First-principles data

compound & space group & method & remark & result \\
\hline
Ga2Al3NP4 & R3m & PBEsol & doubtful: the gap is so narrow that the bands may be inverted & harmonic average of the effective mass of holes over crystal directions 0.253 m_0 \\
Ag$_2$Co$_2$S$_6$U & C2/m & r2SCAN & - & magnetic moment at the Co site 0.47 Bohr magnetons; magnetic moment at the U site 1.46 Bohr magnetons \\
LiN$_2$V & Pna2$_1$ & r2SCAN & - & heat of formation -1.02 eV/atom \\
PtSnZn & Pnma & r2SCAN & - & reflectance dip wavelength 420 nm; dip reflectance 39 % \\